compound & symmetry & theory & result & experiment \\
\hline
BaRuAl4 & Pmma & DFT (r2SCAN) & ΔE_hull 99 meV per atom; energy of cohesion 4.22 eV per atom; electronic density of states at the Fermi level N(E_F) 0.54 per eV per atom; band-structure Sommerfeld coefficient γ_band 7.56 mJ/(mol K²); density ρ 4.39 g/cm3 & - \\
tetragonal ZrTaRu₂ & P4/mmm & DFT (r2SCAN) & ΔE_hull 45 meV per atom; energy of cohesion 7.09 eV per atom; electronic density of states at the Fermi level N(E_F) 0.64 per eV per atom; band-structure Sommerfeld coefficient γ_band 6.04 mJ/(mol K²); density ρ 11.91 g/cm3; spin-orbit-corrected formation energy per atom -0.534 eV per atom & - \\
rhombohedral Y₈GeP₃Te₃ & R-3m & r2SCAN+rVV10 & ΔE_hull 69 meV per atom; energy of cohesion 5.37 eV per atom; electronic density of states at the Fermi level N(E_F) 0.42 per eV per atom; band-structure Sommerfeld coefficient γ_band 14.8 mJ/(mol K²); density ρ 5.16 g/cm3; spin-orbit-corrected formation energy per atom -1.566 eV per atom & - \\
cubic CaH₂ (calcium hydride) & Fm-3m & DFT (PBEsol) & average linear thermal expansion coefficient at 300 K 12.34 ppm/°C; overall Grueneisen parameter (T = 300 K) 1.040; Cp (300 K) 39.06 J/(mol K); standard entropy at 298.15 K 35.88 J/(mol K) & CaH2 (Pnma): heat capacity = 41 J/(mol K) (single crystal, 298 K), standard entropy = 41.4 J/(mol K) (single crystal, 298 K) \\
monoclinic HfTiSi₄ & C2/m & PBEsol+DMFT & coefficient of the T-linear term in the electronic heat capacity 7.740 mJ/(mol K²) & - \\
tetragonal Zr₂MoPd & P4/mmm & PBEsol+DMFT & coefficient of the T-linear term in the electronic heat capacity 6.604 mJ/(mol K²) & - \\
orthorhombic Sr₂ScAlO₅ & Ima2 & DFT (r2SCAN) & vibrational entropy at 50 K 12.6 J/(mol K); vibrational entropy at 100 K 49.5 J/(mol K); vibrational entropy at 200 K 126.9 J/(mol K); vibrational entropy at 298 K 190.8 J/(mol K); vibrational entropy at 600 K 326.7 J/(mol K); vibrational entropy at 1000 K 436.5 J/(mol K) & - \\
monoclinic Be₂Ge₂AsP₃ & C2 & DFT (r2SCAN) & volume V at T = 300 K 18.18 Å³/atom; density at 300 K 3.78 g/cm3; B_static 87 GPa; bulk modulus K at T = 0 K 85 GPa; bulk modulus K at T = 300 K 85 GPa; isobaric heat capacity at 300 K 161.6 J/(mol K) & - \\